Calculated properties

crystal; method; remark; result
Ta3Y/a-Al2O3 interface; r2SCAN; a learned potential made the glass; "work function Φ of the detached electrode 2.87 eV; work of separation W_sep without relaxation 2.93 J/m²"
Cd/a-HfSiO4 interface; r2SCAN; a learned potential made the glass; "work function Φ of the detached electrode 3.83 eV; work of separation W_sep without relaxation 0.290 J/m²"
largely disordered Zr3Pt/a-ZrO2 interface, with 2 O/nm² at the interface; r2SCAN; a learned potential made the glass; "work function Φ of the detached electrode 3.597 eV; work of separation W_sep without relaxation 4.181 J/m²"
largely disordered AgAl on amorphous Al2O3 with 4.5 O/nm² between them; r2SCAN; a learned potential made the glass; work function Φ of the detached electrode 4.745 eV